With r2SCAN, we obtain for N8 Nb1 Ti7 [Fm$\bar{3}$m] a superconducting T$_c$ for a Coulomb pseudopotential of 0.10 of 22 K and a superconducting T$_c$ for a Coulomb pseudopotential of 0.16 of 15 K.
With r2SCAN+rVV10, we obtain for Au(111) on Nb2O5(100) (B-type pentoxide structure) (remark: this method failed a lab check: a work of adhesion's change between two substrates) a work of interfacial separation per unit area of 0.59 J/m², a work of adhesion (capped at twice the metal surface energy) of 0.59 J/m² and a Young contact angle θ$_Y$ of 121 deg.
With r2SCAN, we obtain for Ir1 Mg3 O5 [C2/m] a volumetric mass density of 6.11 g/cm^3, an energy above the lowest-energy combination of other phases of 107 meV atom⁻¹ and a cohesive energy E$_c$ of 5.13 eV atom⁻¹.
Calculations on holes in Cs2 Ge2 Hg3 S8 [P$\bar{1}$] with r2SCAN with spin–orbit coupling yield a Seebeck coefficient α for a doping density of 1e+18/cm³ at 900 K of 759 μV/K, a Seebeck coefficient α for a doping density of 1e+19/cm³ at 900 K of 560 μV/K, a Seebeck coefficient α for a doping density of 1e+20/cm³ at 900 K of 362 μV/K and a Seebeck coefficient α for a doping density of 1e+21/cm³ at 900 K of 167 μV/K.